With r2SCAN+rVV10, we obtain for rhombohedral C1 Cd1 N2 (No. 166) (+0.75% uniaxial strain parallel to [11-20]) an E_strain of 0.191 meV/atom and a uniaxial stress (+ tensile, − compressive) of 0.624 GPa.

Calculations on wurtzite ZnO (P63mc) (+2.25% shear strain between [0001] and [1-100]) with DFT-PBEsol yield an E_strain of 0.678 meV/atom and a shear stress τ of 0.794 GPa.

With PET-OMat-S (machine-learned potential), we obtain for Cu (-1.5% uniaxial strain parallel to [001]) an E_strain of 0.544 meV/atom and a uniaxial stress (+ tensile, − compressive) of -0.967 GPa.

Calculations on monoclinic O1 Rb2 Se2 Zn2 (No. 12) (-1% uniaxial strain parallel to [100]) with PET-OMat-S+D3(BJ) (machine-learned potential) yield an E_strain of 0.619 meV/atom and a uniaxial stress (+ tensile, − compressive) of -0.842 GPa.

Calculations on monoclinic ordered Mg0.5Hg0.5S (No. 8) ((001) in-plane biaxial strain of -1%) with PET-OMat-S (machine-learned potential) yield an E_strain of 0.936 meV/atom and a mean in-plane stress σ_∥ (positive = tensile) of -0.622 GPa.

Calculations on orthorhombic Mo-Pt compound MoPt2 (No. 71) (-0.5% uniaxial strain parallel to [100]) with MEAM (force field) yield an E_strain of 0.359 meV/atom and a uniaxial stress (+ tensile, − compressive) of -1.513 GPa.

With rev-vdW-DF2, we obtain for tetragonal Ge1 S2 (No. 122) ((110) in-plane biaxial strain of +1.2%) (remark: doubtful: it relaxed to a cell whose proportions differ from the given one's by over 8%) an E_strain of 1.148 meV/atom and a mean in-plane stress σ_∥ (positive = tensile) of 0.651 GPa.

Calculations on orthorhombic calcium germanide (CaGe) (No. 63) ((001) in-plane biaxial strain of -3%) with MACE-MPA-0 (machine-learned potential) yield an E_strain of 16.72 meV/atom and a mean in-plane stress σ_∥ (positive = tensile) of -3.829 GPa.

Calculations on rhombohedral scandium indium gallium oxide (Sc2InGaO6) (No. 146) (+1.5% strain along the [11-20] axis, no transverse cell relaxation) with DFT-PBEsol yield an E_strain of 2.174 meV/atom and a uniaxial stress (+ tensile, − compressive) of 4.510 GPa.

With Stillinger-Weber (force field), we obtain for trigonal Hg1 S6 Te2 Zn7 (No. 156) ((0001) in-plane biaxial strain of +2%) an E_strain of 10.23 meV/atom and a mean in-plane stress σ_∥ (positive = tensile) of 3.351 GPa.

Calculations on monoclinic As1 Ba1 Sb1 (No. 11) (+1% uniaxial strain parallel to [001]) with DFT-r2SCAN yield an E_strain of 0.462 meV/atom and a uniaxial stress (+ tensile, − compressive) of 0.486 GPa.

With PET-OMat-S (machine-learned potential), we obtain for monoclinic copper cobalt chromium oxide (CuCo2CrO4) (No. 12) (ε_biax = +2.4% in the (001) plane, all other strains zero) an E_strain of 15.61 meV/atom and a mean in-plane stress σ_∥ (positive = tensile) of 9.523 GPa.

Calculations on orthorhombic C3 Si2 (No. 74) ((010) in-plane biaxial strain of +0.8%) with r2SCAN+D3(BJ)-ATM yield an E_strain of 2.703 meV/atom and a mean in-plane stress σ_∥ (positive = tensile) of 4.890 GPa.

Calculations on rhombohedral Al1 B1 Ga2 P4 (No. 160) (ε_biax = -2.25% in the (11-20) plane, all other strains zero) with DFT-r2SCAN yield an E_strain of 15.15 meV/atom and a mean in-plane stress σ_∥ (positive = tensile) of -6.221 GPa.

With MACE-MPA-0 (machine-learned potential), we obtain for tetragonal Cu1 P1 Te3 (No. 136) (ε_biax = -2.25% in the (001) plane, all other strains zero) an E_strain of 2.134 meV/atom and a mean in-plane stress σ_∥ (positive = tensile) of -0.652 GPa.

Calculations on AgCuBi (I4/mmm) (-1.2% uniaxial strain along [100]) with PET-MAD-S 1.6 (machine-learned potential) yield an E_strain of 0.503 meV/atom and a uniaxial stress (+ tensile, − compressive) of -0.674 GPa.